First-principles data

Crystal & Symmetry & Functional & Mean distance from the I site to its first shell of neighbours [Å] \\
\hline
KRbAuBr$_3$I & Pm & DFT (r2SCAN) & 2.714 \\